Formula & Symmetry & Functional & Net magnetic moment [μB/formula unit] \\
\hline
La2Co3Si3 & P4/nmm & r2SCAN meta-GGA & 1.66 \\